Computed values

r²SCAN gives CaNiGa2 [Cmcm, No. 63] a constant-volume heat capacity at 50 K of 28.8 J/(mol K), a constant-volume heat capacity at 100 K of 66.4 J/(mol K), a constant-volume heat capacity at 200 K of 89.2 J/(mol K), a constant-volume heat capacity at 298 K of 94.8 J/(mol K), a constant-volume heat capacity at 600 K of 98.4 J/(mol K) and a constant-volume heat capacity at 1000 K of 99.2 J/(mol K).

r²SCAN gives Sr2PtN2 [I4/mmm, No. 139] a constant-volume heat capacity at 50 K of 34.5 J/(mol K), a constant-volume heat capacity at 100 K of 68.5 J/(mol K), a constant-volume heat capacity at 200 K of 96.5 J/(mol K), a constant-volume heat capacity at 298 K of 108.0 J/(mol K), a constant-volume heat capacity at 600 K of 119.5 J/(mol K) and a constant-volume heat capacity at 1000 K of 122.5 J/(mol K).

r²SCAN predicts that suolunite (Ca2Si2O5(OH)2·H2O) has a constant-volume heat capacity at 50 K of 29 J/(mol K), a constant-volume heat capacity at 100 K of 91 J/(mol K), a constant-volume heat capacity at 200 K of 176 J/(mol K), a constant-volume heat capacity at 298 K of 227 J/(mol K), a constant-volume heat capacity at 600 K of 309 J/(mol K) and a constant-volume heat capacity at 1000 K of 349 J/(mol K).

r²SCAN predicts that Sc2GeSe [R-3m, No. 166] has a constant-volume heat capacity at 50 K of 21.6 J/(mol K), a constant-volume heat capacity at 100 K of 60.0 J/(mol K), a constant-volume heat capacity at 200 K of 86.8 J/(mol K), a constant-volume heat capacity at 298 K of 93.6 J/(mol K), a constant-volume heat capacity at 600 K of 98.0 J/(mol K) and a constant-volume heat capacity at 1000 K of 99.2 J/(mol K).

r²SCAN gives MoCr2Si6 [C222] a constant-volume heat capacity at 50 K of 9.0 J/(mol K), a constant-volume heat capacity at 100 K of 60.3 J/(mol K), a constant-volume heat capacity at 200 K of 147.6 J/(mol K), a constant-volume heat capacity at 298 K of 183.6 J/(mol K), a constant-volume heat capacity at 600 K of 213.3 J/(mol K) and a constant-volume heat capacity at 1000 K of 220.5 J/(mol K).

r²SCAN gives orthorhombic MnFeP [Pnma] a constant-volume heat capacity at 50 K of 7.5 J/(mol K), a constant-volume heat capacity at 100 K of 29.1 J/(mol K), a constant-volume heat capacity at 200 K of 54.9 J/(mol K), a constant-volume heat capacity at 298 K of 64.5 J/(mol K), a constant-volume heat capacity at 600 K of 72.0 J/(mol K) and a constant-volume heat capacity at 1000 K of 73.8 J/(mol K).

r²SCAN predicts that Pd(BF4)F [P4/n, No. 85] has a constant-volume heat capacity at 50 K of 35.0 J/(mol K), a constant-volume heat capacity at 100 K of 69.3 J/(mol K), a constant-volume heat capacity at 200 K of 106.4 J/(mol K), a constant-volume heat capacity at 298 K of 127.4 J/(mol K), a constant-volume heat capacity at 600 K of 156.8 J/(mol K) and a constant-volume heat capacity at 1000 K of 167.3 J/(mol K).

r²SCAN gives AgSeO4 [C2/c, No. 15] a constant-volume heat capacity at 50 K of 30.0 J/(mol K), a constant-volume heat capacity at 100 K of 57.6 J/(mol K), a constant-volume heat capacity at 200 K of 91.8 J/(mol K), a constant-volume heat capacity at 298 K of 112.2 J/(mol K), a constant-volume heat capacity at 600 K of 136.8 J/(mol K) and a constant-volume heat capacity at 1000 K of 144.6 J/(mol K).

r²SCAN predicts that LaZr2F11 [Ibam, No. 72] has a constant-volume heat capacity at 50 K of 66 J/(mol K), a constant-volume heat capacity at 100 K of 153 J/(mol K), a constant-volume heat capacity at 200 K of 255 J/(mol K), a constant-volume heat capacity at 298 K of 297 J/(mol K), a constant-volume heat capacity at 600 K of 335 J/(mol K) and a constant-volume heat capacity at 1000 K of 343 J/(mol K).

r²SCAN gives GdO2 [C2/m] a constant-volume heat capacity at 50 K of 10.2 J/(mol K), a constant-volume heat capacity at 100 K of 27.3 J/(mol K), a constant-volume heat capacity at 200 K of 50.1 J/(mol K), a constant-volume heat capacity at 298 K of 60.6 J/(mol K), a constant-volume heat capacity at 600 K of 70.5 J/(mol K) and a constant-volume heat capacity at 1000 K of 73.2 J/(mol K).

r²SCAN+rVV10 predicts that AlPSe [C2/m, No. 12] has a constant-volume heat capacity at 50 K of 17.4 J/(mol K), a constant-volume heat capacity at 100 K of 36.0 J/(mol K), a constant-volume heat capacity at 200 K of 57.3 J/(mol K), a constant-volume heat capacity at 298 K of 65.4 J/(mol K), a constant-volume heat capacity at 600 K of 72.3 J/(mol K) and a constant-volume heat capacity at 1000 K of 73.8 J/(mol K).

r²SCAN predicts that Ni2PtSi4 [R-3m, No. 166] has a constant-volume heat capacity at 50 K of 28.7 J/(mol K), a constant-volume heat capacity at 100 K of 74.2 J/(mol K), a constant-volume heat capacity at 200 K of 131.6 J/(mol K), a constant-volume heat capacity at 298 K of 152.6 J/(mol K), a constant-volume heat capacity at 600 K of 168.7 J/(mol K) and a constant-volume heat capacity at 1000 K of 172.2 J/(mol K).